Calculated properties

crystal & space group & system & theory & ΔE_H* (anion site) [eV] \\
\hline
Li4Ti2V3O10 & #2 & (121) slab, on: anion & r2SCAN+U & -0.12 \\